| Crystal | Space group | Functional | Result |
|---|---|---|---|
| Zr3Te4 | #176 | r2SCAN+rVV10 | volume of the unit cell 420.4 Å³; number of atoms in the cell 14 |
| Al4Cd2Se3S5 | #8 | DFT (LDA) | volume of the unit cell 559.7 Å³; number of formula units Z 2 |
| nickel subsulfide (Ni3S2) | #155 | r2SCAN-L | unit cell volume (hexagonal axes, Z = 3) 200.3 Å³ |
| BaTe2O5 | #13 | DFT (r2SCAN) | conventional cell volume (16 atoms) 284.3 Å³ |